Calculated properties

When CuVF6 (P-1) is calculated with G0W0 from HSE06, the least direct gap within one spin by G0W0 from HSE06 is 5.25 eV, the splitting of the conduction edge between the spins by G0W0 from HSE06 is 0.60 eV, the band gap by G0W0 from HSE06 is 5.25 eV and the splitting of the valence edge between the spins by G0W0 from HSE06 is 1.54 eV.